chalcopyrite silver indium telluride was studied in MACE-MPA-0 (machine-learned potential), where its volume of the unit cell (16 atoms) equals 561.5 Å³ and its volume per atom equals 35.09 Å³.
Within DFT (PBEsol), Ti3MoGe2 (P-3m1) is found to have a volume of the unit cell (Z = 1) of 90.08 Å³.
Within PET-OMat-S (machine-learned potential), Na2KCsSe2 (P4mm) is found to have a volume of the unit cell of 195.6 Å³ and a number of formula units Z of 1.
Within HSE06 hybrid DFT, SnIn2BeAs2P2 (C2) is found to have a volume of the unit cell of 381.2 Å³, a number of atoms in the cell of 16 and a volume per atom of 23.82 Å³.
RaMnSbAs (P4/nmm) was studied in r2SCAN meta-GGA, where its volume of the unit cell equals 235.8 Å³ and its number of atoms in the cell equals 8.
HfZnO3 (R3c) was studied in r2SCAN meta-GGA, where its volume of the unit cell (hexagonal axes) equals 346.2 Å³ and its number of atoms in the cell equals 30.
AgIrTi6 (Pm-3) was studied in MACE-MPA-0 (machine-learned potential), where its volume of the unit cell equals 128.1 Å³ and its number of atoms in the cell equals 8.
ReFeO3F2 (Cmcm) was studied in PBE+U, where its volume of the unit cell (Z = 4) equals 377.4 Å³.